formula  space group  functional  cell volume (Z = 2) [Å³]
TiCl4  P2/c  optB88-vdW  246.9